triclinic BiF<sub>8</sub>Tl [P1, #1] by r2SCAN+rVV10 → conventional cell volume 342.4 Å³, number of atoms in the cell 20, volume per atom 17.12 Å³
alpha-ZrNCl [Pmmn] by rev-vdW-DF2 → conventional cell volume (6 atoms) 118.8 Å³
orthorhombic scandium(III) sulfide (Sc<sub>2</sub>S<sub>3</sub>) [Fddd, #70] by PET-OMAD-S (machine-learned potential) → conventional cell volume 1642 Å³, number of formula units Z 16
hexagonal CeGa<sub>2</sub> [P6/mmm, #191] by PBE → conventional cell volume 67.41 Å³, number of formula units Z 1
orthorhombic gold (Au) [Cmcm, #63] by PBEsol → conventional cell volume 68.22 Å³, number of atoms in the cell 4
hexagonal CuKTe [P6<sub>3</sub>/mmc, #194] by PBEsol → conventional cell volume (6 atoms) 167.3 Å³
Pb2NiPdO6 [R3] by r2SCAN+U → conventional cell volume (hexagonal axes, 30 atoms) 372.9 Å³
rhombohedral KNi<sub>3</sub>S<sub>2</sub>Tl [R-3m, #166] by r²SCAN → conventional cell volume (hexagonal axes, 21 atoms) 447.3 Å³
monoclinic Co<sub>2</sub>Cu<sub>3</sub>Li<sub>8</sub>O<sub>10</sub> [Cm, #8] by PBE+U → conventional cell volume (Z = 2) 467.8 Å³
rhombohedral Ni<sub>2</sub>Te<sub>3</sub> [R-3, #148] by MACE-MPA-0 (machine-learned potential) → conventional cell volume (hexagonal axes) 648.7 Å³, number of atoms in the cell 30
tetragonal BLaNNi [P4/nmm, #129] by PBEsol → conventional cell volume (Z = 2) 101.1 Å³, volume per atom 12.64 Å³
monoclinic N<sub>5</sub>Nb<sub>2</sub>ScZn [Cm, #8] by r²SCAN → conventional cell volume 220.5 Å³, number of atoms in the cell 18
rhombohedral Ga<sub>2</sub>S<sub>3</sub>Sb<sub>2</sub>Te<sub>3</sub> [R-3m, #166] by HSE06+D3(BJ) → conventional cell volume (hexagonal axes) 699.1 Å³, number of formula units Z 3
YCuSe2 [P3m1] by PBEsol → conventional cell volume (Z = 1) 89.13 Å³
monoclinic HfS<sub>4</sub>W [C2/m, #12] by rev-vdW-DF2 → conventional cell volume 233.5 Å³, number of formula units Z 2, volume per atom 19.46 Å³
orthorhombic AgNaO<sub>7</sub>Te<sub>2</sub> [Imma, #74] by SevenNet-0 (machine-learned potential) → conventional cell volume 581.6 Å³, number of formula units Z 4
cubic Ga<sub>2</sub>InSn [Fm-3m, #225] by MS-PBEl → conventional cell volume (16 atoms) 361.4 Å³, volume per atom 22.59 Å³
Mg3Au4Zn [P4/mmm] by PBEsol → conventional cell volume 134.0 Å³, number of formula units Z 1, volume per atom 16.75 Å³
NaMg3Hg2 [Pmma] by r²SCAN → conventional cell volume 260.4 Å³, number of formula units Z 2
trigonal Al<sub>2</sub>In<sub>4</sub>P<sub>3</sub>Sb<sub>3</sub> [P3m1, #156] by PBEsol → conventional cell volume 337.2 Å³, number of atoms in the cell 12, volume per atom 28.10 Å³
hexagonal NiP<sub>2</sub>W [P6<sub>3</sub>/mmc, #194] by HSE06 → conventional cell volume (Z = 2) 105.9 Å³
orthorhombic NbSn<sub>3</sub> [Imm2, #44] by r²SCAN → conventional cell volume 187.4 Å³, number of atoms in the cell 8
tetragonal AsO<sub>8</sub>VY<sub>2</sub> [I-4, #82] by r2SCANh → conventional cell volume 280.1 Å³, number of atoms in the cell 24
ZnCr4Se3S [P-31m] by r²SCAN → conventional cell volume 326.0 Å³, number of atoms in the cell 18
rhombohedral Li<sub>2</sub>O<sub>6</sub>WZr [R3, #146] by PET-OMat-S (machine-learned potential) → conventional cell volume (hexagonal axes, Z = 3) 333.3 Å³
malayaite (CaO<sub>5</sub>SiSn) by PBEsol → conventional cell volume (Z = 4) 393.1 Å³, volume per atom 12.29 Å³
orthorhombic Cu<sub>3</sub>O<sub>6</sub>Sc [Cmmm, #65] by r2SCAN+U → conventional cell volume (Z = 2) 203.4 Å³
HfZrTa2Se8 [C2/m] by rVV10 → conventional cell volume 580.8 Å³, number of formula units Z 2
tetragonal Mg<sub>2</sub>STe [P-4m2, #115] by PET-OMAD-S (machine-learned potential) → conventional cell volume 109.9 Å³, number of formula units Z 1
tetragonal HfZn<sub>5</sub>Zr<sub>4</sub> [P4/mmm, #123] by r2SCAN+rVV10 → conventional cell volume 180.2 Å³, number of formula units Z 1
orthorhombic GaSb<sub>3</sub>SnZn [Imm2, #44] by r2SCAN+rVV10 → conventional cell volume (Z = 2) 363.5 Å³
orthorhombic AgCu<sub>2</sub>PS<sub>4</sub> [Pmn2<sub>1</sub>, #31] by r²SCAN → conventional cell volume 294.7 Å³, number of formula units Z 2